CuNiRhSc (F-43m) by HISS -> unit cell volume 221.2 Å³, number of formula units Z 4
Ru3La2Si3 (P4/nmm) by DFT-r2SCAN -> volume of the unit cell (16 atoms) 307.2 Å³
NbTiN2 (I4_1/amd) by DFT-r2SCAN -> cell volume 162.6 Å³, number of atoms in the cell 16, volume per atom 10.16 Å³
wolframite-type MoMgO4 (P2/c) by DFT-HSE06 -> volume of the unit cell (12 atoms) 130.2 Å³
RhNiSr (Imma) by DFT-r2SCAN -> volume of the conventional unit cell (Z = 4) 213.5 Å³
Zn3MgGe2Si2O12 (P1) by DFT-r2SCAN -> volume of the conventional unit cell 224.1 Å³, number of atoms in the cell 20
Gd12Mg3Al10Si6O48 (R-3) by DFT-r2SCAN -> volume of the unit cell (hexagonal axes) 2688 Å³, number of formula units Z 3, volume per atom 11.34 Å³
NiNbTi (Fmmm) by DFT-r2SCAN -> cell volume (24 atoms) 361.3 Å³
TaLa2SbO8 (P-1) by DFT-HSE06 -> volume of the unit cell (12 atoms) 162.4 Å³
Ta6Te2Se (Pmmn) by r²SCAN+rVV10 -> unit cell volume (Z = 2) 374.2 Å³
Ga2InP3 (C2/m) by DFT-r2SCAN -> volume of the conventional unit cell (24 atoms) 530.4 Å³
Sn2NiCu3Ag2 (R3m) by MACE-MPA-0 (machine-learned potential) -> volume of the conventional unit cell (hexagonal axes) 384.1 Å³, number of atoms in the cell 24